Computed values

| Formula | Symmetry | Method | Result |
|---|---|---|---|
| lithium manganese copper phosphide Li2Mn3CuP3 | P4/nmm | r2SCAN | mass per unit volume 4.01 g/cc; decomposition energy (negative if stable) 9 meV/atom; cohesive energy Ec 3.61 eV atom⁻¹ |
| TaMo2 intermetallic | I4/mmm | PBEsol | mass per unit volume 12.89 g/cc; avg. NN distance rNN 2.729 angstrom; a-axis length 3.169 angstrom; lattice parameter c 9.565 angstrom; mean Ta-site bond distance (CN = 8) 2.772 angstrom |